r2SCAN+U run on triclinic CrTiO₃ (space group P1) finished: energy above the hull (EAH) = 23 meV/atom, ρ = 4.79 g/cm³
r2SCAN+rVV10 run on tetragonal ZnGa₂Po₄ (space group P4̄2m) finished: energy above the hull (EAH) = 7 meV/atom, cohesive energy of the solid = 2.74 eV per atom, ρ = 7.54 g/cm³, ΔH_f (incl. SOC) = -0.143 eV per atom
DFT-r2SCAN run on LiHfNiAl (space group F-43m) finished: energy above the hull (EAH) = 6 meV/atom, cohesive energy of the solid = 4.55 eV per atom, ρ = 8.01 g/cm³, ΔH_f (incl. SOC) = -0.500 eV per atom
DFT-r2SCAN run on rhombohedral YbSbO₃ (space group R3̄) finished: energy above the hull (EAH) = 186 meV/atom, cohesive energy of the solid = 4.93 eV per atom, ρ = 7.55 g/cm³, ΔH_f (incl. SOC) = -2.324 eV per atom
r2SCAN+rVV10 run on triclinic C₁₄H₁₀N₂O (space group P1̄) finished: energy above the hull (EAH) = 184 meV/atom, cohesive energy of the solid = 5.39 eV per atom, ρ = 1.44 g/cm³
DFT-r2SCAN run on tetragonal MgZn₂MnS₄ (space group I4̄2m) finished: energy above the hull (EAH) = 30 meV/atom, cohesive energy of the solid = 3.62 eV per atom, ρ = 3.36 g/cm³
r2SCAN+rVV10 run on monoclinic BaBSe₃ (space group P2₁/c) finished: energy above the hull (EAH) = 59 meV/atom, cohesive energy of the solid = 4.38 eV per atom, ρ = 4.73 g/cm³
r2SCAN+rVV10 run on triclinic (C₈H₁₄N₂)Cl₂ (space group P1̄) finished: energy above the hull (EAH) = 112 meV/atom, cohesive energy of the solid = 4.39 eV per atom, ρ = 1.47 g/cm³
DFT-r2SCAN run on trigonal AgAlS₂ (space group P3m1) finished: energy above the hull (EAH) = 74 meV/atom, cohesive energy of the solid = 3.93 eV per atom, ρ = 4.50 g/cm³; vs experiment: AgAlS2 (chalcopyrite, I-42d): density 3.94 g/cm³
DFT-r2SCAN run on AlAsO4 (space group C2221) finished: energy above the hull (EAH) = 12 meV/atom, cohesive energy of the solid = 5.13 eV per atom, ρ = 3.03 g/cm³; vs experiment: AlAsO4 (P3121): density 3.25 g/cm³
r2SCAN+U+rVV10 run on rhombohedral Li₂TlCrBr₆ (space group R3) finished: energy above the hull (EAH) = 69 meV/atom, ρ = 4.70 g/cm³, ΔH_f (incl. SOC) = -1.201 eV per atom
r2SCAN+rVV10 run on Sc2Te3 (space group P-31c) finished: energy above the hull (EAH) = 0.0 meV/atom, cohesive energy of the solid = 4.63 eV per atom, ρ = 5.24 g/cm³, ΔH_f (incl. SOC) = -1.433 eV per atom; vs experiment: Sc2Te3 (Sc2Te3 type, rhombohedral, R-3m): density 5.26 g/cm³ (298 K); Sc2Te3 (phase not stated): cohesive energy 4.38 eV per atom (heats of formation)
r2SCAN+U run on orthorhombic Mg₃MnO₄ (space group Cmmm) finished: energy above the hull (EAH) = 21 meV/atom, ρ = 4.08 g/cm³
r2SCAN+rVV10 run on triclinic MgGa₂Te₃Se (space group P1) finished: energy above the hull (EAH) = 43 meV/atom, cohesive energy of the solid = 3.24 eV per atom, ρ = 4.91 g/cm³, ΔH_f (incl. SOC) = -0.645 eV per atom
DFT-r2SCAN run on orthorhombic La₄Zn₃O₉ (space group Pnma) finished: energy above the hull (EAH) = 55 meV/atom, cohesive energy of the solid = 5.72 eV per atom, ρ = 6.68 g/cm³
DFT-r2SCAN run on monoclinic Li₅BrCl₄ (space group C2/m) finished: energy above the hull (EAH) = 8 meV/atom, cohesive energy of the solid = 3.44 eV per atom, ρ = 2.43 g/cm³